Calculated properties

GGA-PBEsol run on Ta4Mo3Pt (Pmmm, orthorhombic) finished: volume of the unit cell (8 atoms) = 130.5 Å³